Calculated properties

Task: estimate the PBEsol result for AcNi₂Th₂N₅ (space group Immm, #71).
Answer: cell volume V 276.4 Å³, number of atoms in the cell 20 and volume per atom 13.82 Å³

Q: What does PET-OMAD-S (machine-learned potential) give for CdZn₃Se₄ (space group Cm, #8)?
A: The unit-cell volume is 380.2 Å³, the number of formula units Z is 2 and the volume per atom is 23.76 Å³.

Task: estimate the PET-OMat-S (machine-learned potential) result for Mo₄AlSe₈ (space group R3m, #160) (remark: doubtful).
Answer: unit cell volume (hexagonal axes) 810.9 Å³ and number of formula units Z 3

Task: estimate the r2SCAN result for YMgPd (space group P-62m).
Answer: unit-cell volume 194.9 Å³, number of atoms in the cell 9 and volume per atom 21.66 Å³

Q: What does PBE give for B₆AlSb₇ (space group R3, #146)?
A: The unit cell volume (hexagonal axes, 42 atoms) is 831.5 Å³.

Task: estimate the rVV10 result for SrPbCd₂O₂S₂ (space group P3m1, #156).
Answer: cell volume (Z = 1) 177.8 Å³ and volume per atom 22.22 Å³

Q: What does HSEsol give for tetragonal CsAuBr₃ perovskite (space group I4/mmm, #139)?
A: The unit cell volume (Z = 4) is 680.4 Å³.

Q: What does PBEsol give for BiNiO₃ (bismuth nickelate) (space group R3c, #161)?
A: The conventional cell volume (hexagonal axes, 30 atoms) is 333.0 Å³.

Q: What does HSE06 give for BaSbBiO₆ (space group P312, #149)?
A: The unit-cell volume (Z = 1) is 148.8 Å³.

Task: estimate the r2SCAN+rVV10 result for TlCoBr3 (space group R-3c).
Answer: unit cell volume (hexagonal axes) 795.0 Å³, number of atoms in the cell 30 and volume per atom 26.50 Å³

Q: What does PET-OMat-S (machine-learned potential) give for AgCu₆ (space group Immm, #71)?
A: The unit cell volume (Z = 2) is 177.7 Å³.

Task: estimate the r2SCAN result for LuAuS₂ (space group P2₁/c, #14).
Answer: unit cell volume (16 atoms) 360.6 Å³ and volume per atom 22.54 Å³

Q: What does PBE+D3(BJ) give for WMo₃S₄Se₄ (space group Pm, #6)?
A: The unit cell volume is 223.1 Å³ and the number of atoms in the cell is 12.

Q: What does r2SCAN give for YMoAlC (space group Pbcm, #57)?
A: The volume of the unit cell (Z = 12) is 793.9 Å³ and the volume per atom is 16.54 Å³.

Task: estimate the PBE+D3(BJ) result for WSSe (space group P3̄m1, #164).
Answer: unit cell volume 111.7 Å³ and number of atoms in the cell 6

Q: What does HSE06 give for AgNaIn₂S₄ (space group I4̄2m, #121)?
A: The unit cell volume is 409.8 Å³ and the number of formula units Z is 2.

Q: What does r2SCAN+rVV10 give for AgGaTeSe (space group Cc, #9)?
A: The unit cell volume is 435.4 Å³, the number of formula units Z is 4 and the volume per atom is 27.21 Å³.

Task: estimate the GFN1-xTB (tight binding) result for Ga₅P₃As₂ (space group R3m, #160).
Answer: volume of the conventional unit cell (hexagonal axes) 690.9 Å³ and number of formula units Z 3

Task: estimate the r2SCAN result for Li₂NdPt₃In₃ (space group Amm2, #38).
Answer: unit cell volume 374.6 Å³ and number of formula units Z 2

Q: What does SevenNet-l3i5 (machine-learned potential) give for AgAl (space group P6̄m2, #187)?
A: The volume of the unit cell (Z = 1) is 33.83 Å³.

Q: What does r2SCAN+U give for CuNi(TeO3)2 (space group P21/c)?
A: The conventional cell volume (20 atoms) is 238.8 Å³.

Task: estimate the r2SCAN+rVV10 result for HfTiSe₄ (space group P2/m, #10).
Answer: cell volume 142.0 Å³ and number of formula units Z 1

Task: estimate the r2SCAN result for T′-samarium cuprate.
Answer: cell volume V 183.5 Å³, number of atoms in the cell 14 and volume per atom 13.11 Å³

Task: estimate the r2SCAN result for Fe₃Pd (space group Fm3̄m, #225).
Answer: conventional cell volume (16 atoms) 206.2 Å³